First-principles data

r²SCAN+rVV10 gives Cr2TaSe6 (C2/m, no. 12) a saturation magnetization of 0.31 T and a P(E_F) of 42 %.

r²SCAN+rVV10 gives SrLaCu2Sb2 (P-3m1, no. 164) a total DOS at the Fermi energy calculated with SOC of 0.38 per eV per atom.

DFT-PBEsol gives La4SiSeS2 (P2/m) a lowest q = 0 optical phonon frequency ν_opt (minus sign if imaginary) of 83.70 cm⁻¹, an electron-phonon mass enhancement parameter λ of 0.268 and an electronic mean free path at T = 300 K of 8.464 nm.

r²SCANh gives tetragonal caesium superoxide a theoretical smallest direct band-gap energy E_g,dir of 1.94 eV.

r²SCAN+rVV10 gives Zn3TeSe2 (Cc) an electron effective mass at 30° from the c axis of 0.13 m0, an effective mass of conduction electrons along a direction inclined 30° to the reciprocal lattice vector a* of 0.13 m0 and an electron effective mass along [010] of 0.13 m0.

r²SCAN+rVV10 predicts that Sr2Bi2O2Te3 (C2/m, no. 12) has a first moment of the normalized strontium partial phonon density of states of 119 cm⁻¹, a first moment of the normalized bismuth partial phonon density of states of 84 cm⁻¹, a first moment of the normalized oxygen partial phonon density of states of 358 cm⁻¹ and a first moment of the normalized tellurium partial phonon density of states of 85 cm⁻¹.

r²SCAN + spin-orbit coupling gives BaTeS2 (Imm2) (remark: The undoped crystal's own electrons and holes change the coefficient by 10 μV/K or more up to 10¹⁸ per cm³ at 900 K, and the second set's often at heavier doping and lower temperature too. Those values hang on the gap, and on giving electrons and holes the same relaxation time. r2SCAN usually makes a gap too narrow. HSE06 gives these bands a gap of 1.64 eV) a conductivity-to-relaxation-time ratio (undoped, a direction, 600 K) of 0.00020 ×10¹⁸ per Ω m s, a conductivity-to-relaxation-time ratio (undoped, a direction, 900 K) of 0.012 ×10¹⁸ per Ω m s, an undoped electrical conductivity over relaxation time along the b axis at 600 K of 0.00016 ×10¹⁸ per Ω m s, an undoped electrical conductivity over relaxation time along the b axis at 900 K of 0.0095 ×10¹⁸ per Ω m s, an intrinsic electrical conductivity in the c direction divided by the relaxation time at 600 K of 8.9e-05 ×10¹⁸ per Ω m s and an intrinsic electrical conductivity in the c direction divided by the relaxation time at 900 K of 0.0058 ×10¹⁸ per Ω m s.

DFT-r2SCAN predicts that SrBeGe2O6 (C2/c, no. 15) has a Be–O nearest-neighbor distance of 1.60 angstrom, a Ge–O nearest-neighbor distance of 1.71 angstrom and a Sr–O nearest-neighbor distance of 2.43 angstrom.

r²SCAN, from the optical spectrum predicts that Pd6CuTe (C2/m, no. 12) has an intraband plasma frequency of 3.78 eV.

DFT-r2SCAN gives HfAs2 (hafnium diarsenide) (I4/mcm, no. 140) a total DOS at the Fermi energy calculated with SOC of 0.14 per eV per atom.

DFT-r2SCAN gives Co2ZnGa2 (P4/mbm, no. 127) an unscreened free-electron (Drude) plasma energy of 3.74 eV, a lowest principal unscreened plasma frequency of 3.51 eV, a lowest bulk plasmon energy of 15.36 eV, a solar-weighted absorptance of an optically thick sample of 50 %, a visible transmittance T_vis at a film thickness of 10 nm of 22 % and a width of the hyperbolic frequency range of 0.00 eV.

r²SCAN+rVV10 gives BaPt2BiSb (P21/m, no. 11) an unscreened free-electron (Drude) plasma energy of 4.01 eV, a lowest principal unscreened plasma frequency of 2.44 eV, a lowest bulk plasmon energy of 11.83 eV, a plasmonic quality factor −ε_1/ε_2 at 633 nm of 0.08, a solar-weighted absorptance of an optically thick sample of 45 % and a visible transmittance T_vis at a film thickness of 10 nm of 37 %.

DFT-PBEsol gives Ag3Cd2AsO6 (C2/m, no. 12) a Debye temperature derived from elastic moduli of 280.7 K.

HSE06 + spin-orbit coupling predicts that electrons in MgHfN2 (I41/amd, no. 141) has a Seebeck coefficient at 900 K and a carrier concentration of 1e+18 cm⁻³ of -506 uV/K, a Seebeck coefficient at 900 K and a carrier concentration of 1e+19 cm⁻³ of -310 uV/K and a Seebeck coefficient at 900 K and a carrier concentration of 1e+20 cm⁻³ of -134 uV/K.

DFT-r2SCAN predicts that CdInAsS (R3m, no. 160) has an electron effective mass of 0.06 m0.

DFT-r2SCAN gives Ba2CaPt4Ga3 (P-4m2, no. 115) a wavelength of the dip in reflectivity of 420 nm and a reflectance at the dip of 37 %.

DFT-r2SCAN gives V2NiPt3 (Cmmm, no. 65) a number of electrons in occupied 3d states per V atom of 3.8, an occupied V 3d band centre relative to E_F of -2.22 eV, a number of electrons in occupied 3d states per Ni atom of 8.8, an occupied Ni 3d band centre relative to E_F of -1.92 eV, a number of electrons in occupied 5d states per Pt atom of 8.9 and an occupied Pt 5d band centre relative to E_F of -4.28 eV.

r²SCAN + spin-orbit coupling gives Cu2ZrTeS2 (C2/m, no. 12) (remark: The undoped crystal's own electrons and holes change the coefficient by 10 μV/K or more up to 10¹⁹ per cm³ at 600 K and up to 10¹⁹ at 900 K, and the second set's often at heavier doping and lower temperature too. Those values hang on the gap, and on giving electrons and holes the same relaxation time. r2SCAN usually makes a gap too narrow. HSE06 gives these bands a gap of 0.65 eV) a S_undoped(300 K) of 240 uV/K, a S_undoped(600 K) of 148 uV/K and a S_undoped(900 K) of 116 uV/K.

DFT-HSE06 gives a (100) film of PdAg4Sn (about 9 Å thick (on the ordered crystal's own axes), with Cu for the outermost Ag) a vacuum work function of 4.67 eV.

r²SCAN+rVV10 gives CS2 (carbon bisulfide) (P42/mnm, no. 136) (+2.25% biaxial strain in the (001) plane) (remark: doubtful) a m_h* (harmonic average over directions) of 1.424 m0.

r²SCAN+U predicts that Zn3Mn3(AsO4)4 (P21/c, no. 14) has an electron effective mass of 0.39 m0.

DFT-r2SCAN gives Zr3RhCu2 (Cmmm, no. 65) a σ_abs/V for a small spherical nanoparticle in water at λ = 400–700 nm of 22 μm²/μm³ and a σ_abs/V for a small spherical nanoparticle in water at λ = 700–1350 nm of 4.4 μm²/μm³.

HSE12s gives Cs2TiBr4Cl2 (I4/mmm, no. 139) (on the lattice of Rb2TiBr4Cl2) a theoretical lowest direct band-gap energy E_dir of 2.852 eV.

r²SCAN+D3(BJ) predicts that a sheet of In2Po5 (C2/m) (2 layers) has a CBM depth below vacuum of 3.89 eV.

DFT-r2SCAN predicts that Pd2PtSn4 (C2/m, no. 12) has an unscreened free-electron (Drude) plasma energy of 5.26 eV, a lowest principal unscreened plasma frequency of 4.10 eV, a lowest bulk plasmon energy of 14.59 eV, a plasmonic quality factor −ε_1/ε_2 at 633 nm of 0.31, a solar-weighted absorptance of an optically thick sample of 34 % and a visible transmittance T_vis at a film thickness of 10 nm of 23 %.

DFT-r2SCAN gives the (001) surface of TmRuGe (Pnma) (ending in Tm over Ge) a change in distance of the outermost Tm atoms from the slab midplane on relaxation of -0.18 angstrom.

DFT-r2SCAN gives HfCuSn2 (P4/nmm) a L* (CIELAB colour) of 78, an a* of 0.00, a CIELAB b* of 2 and a C* value in CIELAB color space of 2.

r²SCAN+rVV10 predicts that a vertical SnSe/GaSe heterostructure of monolayers has an areal binding energy of 16.68 meV/Å^2, an interface spacing of 3.416 angstrom and an interface dipole Δ of 0.062 eV.

DFT-r2SCAN gives Ca2ScTaO6 (P21/m) (at 600 K) a cubic-to-harmonic force ratio in percent at classical thermal displacements of 21, a percentage share of four-phonon interactions in the scattering of heat-conducting phonons of 16 and a coherences' conductivity κ_C as a percentage of total lattice thermal conductivity of 35.

DFT-HSE06 gives Pb3SeSI2 (Cm, no. 8) a ΔE_f of -0.67 eV per atom.

EV93 predicts that Yb6O6Se2S (P-31m, no. 162) has an electron effective mass of 0.59 m0.

DFT-r2SCAN predicts that La on Zr's site next to Sc on Zr's site in monoclinic ZrO2 (P21/c) (remark: the host may rearrange around La_Zr–Sc_Zr(+1); a lower state of La_Zr–Sc_Zr(+1) may be missing; the host may rearrange around La_Zr(+1)) has a binding energy of the complex (isolated defects minus complex) for La_Zr⁺¹ + Sc_Zr⁰ → (La_Zr–Sc_Zr)⁺¹ of 1.17 eV.